Simulation summary

We ran r2SCAN on Bi3Ga3TeSe5 [#8] and found that its mean Te–neighbor distance (6 nearest neighbors) is 3.103 angstrom and its mean Se–neighbor distance (6 nearest neighbors) is 2.998 angstrom.